r²SCAN run on NbNiGe (space group I4/mmm, #139) finished: cell volume V = 171.0 Å³, number of atoms in the cell = 12
r²SCAN run on Ba₃ZnO₄ (space group R3̄c, #167) finished: cell volume V (hexagonal axes) = 894.7 Å³, number of atoms in the cell = 48
PBEsol run on KCN₅O₂ (space group P2₁/c, #14) finished: cell volume V = 520.2 Å³, number of atoms in the cell = 36, volume per atom = 14.45 Å³
PBE+D3(BJ) run on BiSbSeTe₂ (space group P2/m, #10) finished: cell volume V = 305.6 Å³, number of formula units Z = 2, volume per atom = 30.56 Å³
r²SCAN run on CdY₂GaO (space group P4/mmm, #123) finished: cell volume V = 101.6 Å³, number of atoms in the cell = 5
r2SCAN+SOC run on In₂GaBN₄ (space group I4̄2m, #121) finished: cell volume V = 184.7 Å³, number of formula units Z = 2
r2SCAN+SOC run on Sc₄RuAg₃ (space group P4/mmm, #123) finished: cell volume V = 151.6 Å³, number of atoms in the cell = 8
r²SCAN run on Ir₂S₃ (space group R3̄c, #167) finished: cell volume V (hexagonal axes) = 491.4 Å³, number of atoms in the cell = 30
r2SCAN+D4 run on NbSBr₃ (space group P6₃/m, #176) finished: cell volume V (Z = 2) = 364.1 Å³, volume per atom = 36.41 Å³
r²SCAN run on β-MoNi₄ finished: cell volume V = 113.3 Å³, number of atoms in the cell = 10
r2SCANh run on BiIrO4 (space group P21/c) finished: cell volume V (24 atoms) = 303.6 Å³, volume per atom = 12.65 Å³
PET-OMAD-S (machine-learned potential) run on Cr2Ir (space group Fd-3m) finished: cell volume V = 287.7 Å³, number of formula units Z = 8, volume per atom = 11.99 Å³